[HISS] Co5Si (space group #38) (remark: doubtful: the cell isn't fully relaxed): volume = 12 Å³/atom
[DFT-r2SCAN] Ho5Tl3 (space group #193): Tl-site Vzz = 39.8 ×10²¹ V/m², EFG asymmetry parameter η at the Tl site = 0.11
[DFT-r2SCAN] YTi3Bi4 (space group #69): calculated band gap including spin-orbit coupling = 0.00 eV
[HSE06 with spin–orbit coupling] RbCuC2 (space group #131), electrons: maximum S²σ/τ at 300 K for abs(S) ≥ 100 μV/K = 3.1 ×10¹⁰ W/(m K² s)
[r2SCAN+U] CrTi(PO4)2 (space group #1): stiffness matrix element C45 = 2.2 GPa, stiffness matrix element C46 = 3.7 GPa, stiffness matrix element C56 = -3.3 GPa
[DFT-r2SCAN] VIr5 (space group P4/mmm), on the lattice of VPt5: avg. NN distance rNN = 2.732 Å, Ir-site bond length averaged over the 12 nearest neighbours = 2.767 Å
[r2SCAN+U] SrNiHf2O6 (space group #63): volumetric mass density = 7.77 g cm⁻³, energy above the convex hull of competing phases = 91 meV/atom
[r2SCAN+rVV10] CsHg5Cl11 (space group C2/m), (110) surface, ending in Cl over Cl and Hg, from the bulk band edges: surface IP = 7.3 eV
[DFT-PBEsol] Ga2GeSe (space group #122), under 8 GPa: wavenumber of the lowest-lying optical phonon at the Brillouin zone centre (negative if imaginary) = 42.90 1/cm
[DFT-r2SCAN] SrCa2Rh6P6 (space group #71): ε1 at 633 nm = 0.05, imaginary part of the dielectric function at 633 nm = 13
[GW (G₀W₀@r2SCAN)] CaFe3Ti4O12 (space group Im-3): energy separation between the spin-up and spin-down valence band maxima = 1.26 eV, separation of the spin-resolved conduction band edges Ec↑ and Ec↓ = 0.00 eV, spectral weight of the quasiparticle peak at the VBM = 0.57, QP weight at the CBM = 0.71
[DFT-r2SCAN] Gd3BiRh4O14 (space group #166): Gd 5d partial density of states at the Fermi level per eV per Gd atom = 0.031, Gd 4f partial density of states at the Fermi level per eV per Gd atom = 0.007, Bi 6s partial density of states at the Fermi level per eV per Bi atom = 0.21, Bi 6p partial density of states at the Fermi level per eV per Bi atom = 0.020, Rh 4d partial density of states at the Fermi level per eV per Rh atom = 0.55, O 2p partial density of states at the Fermi level per eV per O atom = 0.13
[DFT-r2SCAN] Ti2TcGa (space group #123): maximum ρλ over the transport axes = 27.0 ×10⁻¹⁶ Ω m²
[r2SCAN+rVV10] KNbOI4 (space group #5): effective hole mass for density of states calculations = 2.8 m_e, effective density of states at the valence band edge at 300 K = 1.2e+20 cm^-3, energy separation ΔE to the next valence band = 0.19 eV
[DFT-r2SCAN] InNb(PO4)2 (space group #12): volumetric mass density = 3.50 g cm⁻³
[DFT-r2SCAN] InSn3 (space group #11): In 5s partial density of states at the Fermi level per eV per In atom = 0.11, In 5p partial density of states at the Fermi level per eV per In atom = 0.31, Sn 5s partial density of states at the Fermi level per eV per Sn atom = 0.087, Sn 5p partial density of states at the Fermi level per eV per Sn atom = 0.37